Computed values

r2SCAN meta-GGA predicts that Al2NP [Pmc21] (pressurized to 8 GPa) has a lowest optical phonon frequency at Γ (imaginary shown as negative) of 137.4 cm⁻¹, a lattice thermal conductivity at 300 K, averaged over x, y and z of 69.15 W/m·K and a κl,avg (300 K, no isotope scattering) of 69.17 W/m·K. r2SCAN meta-GGA gives W2MoGeC4 [P3m1] ((11-20) plane strained biaxially by -0.5%) a lowest optical phonon frequency at Γ (imaginary shown as negative) of 56.46 cm⁻¹. r2SCAN meta-GGA predicts that LuZr3 [P4/mmm] has a lowest optical phonon frequency at Γ (imaginary shown as negative) of 59.28 cm⁻¹. PET-OMat-S (machine-learned potential) gives In2Ga5P3Sb4 [R3m] a lowest optical phonon frequency at Γ (imaginary shown as negative) of 27.25 cm⁻¹. SevenNet-l3i5 (machine-learned potential) gives TiRuGe [P-6m2] a lowest optical phonon frequency at Γ (imaginary shown as negative) of -51.22 cm⁻¹. DFT (PBEsol) predicts that CdHg5S2Se4 [P1] (+0.5% biaxial strain in the (001) plane) has a lowest optical phonon frequency at Γ (imaginary shown as negative) of 22.23 cm⁻¹. DFT (PBEsol) gives NbMoRh2Al4 [P-4m2] a lowest optical phonon frequency at Γ (imaginary shown as negative) of 97.16 cm⁻¹. rVV10 predicts that Sn2Bi2STe4 [R3m] has a lowest optical phonon frequency at Γ (imaginary shown as negative) of 22.15 cm⁻¹. DFT (PBEsol) predicts that CuPtF6 [R-3] (-1% axial strain in the [0001] direction) has a lowest optical phonon frequency at Γ (imaginary shown as negative) of 122.3 cm⁻¹. HSE06 hybrid DFT gives RuCoPbO6 [P312] (remark: doubtful) a lowest optical phonon frequency at Γ (imaginary shown as negative) of 115.3 cm⁻¹. PET-OMAD-S (machine-learned potential) predicts that WPd2 [I4/mmm] has a lowest optical phonon frequency at Γ (imaginary shown as negative) of 126.6 cm⁻¹. rVV10 predicts that CSe2 [Pa-3] (pressurized to 3 GPa) has a lowest optical phonon frequency at Γ (imaginary shown as negative) of 36.65 cm⁻¹.